Simulation summary

With r²SCAN+rVV10, we obtain for Ag₃TeS₃I [R3m, No. 160] a formation energy of -0.11 eV per atom.

With r²SCAN+rVV10, we obtain for ZrThSb [I4/mmm, No. 139] a density of 9.14 g/cm³, an energy above competing phases of -50 meV/atom, a cohesive energy of 5.80 eV/atom and a states at Fermi level of 0.73 per eV per atom.

With r²SCAN+rVV10, we obtain for CsCu(OH)2 [P21/c] a magnetic moment of 0.00 μB per atom.

With phonons alone in r²SCAN, at 300 K, we obtain for HfTe [P4/nmm, No. 129] a mean free path of electrons at 300 K in r2SCAN of 4.7 nm.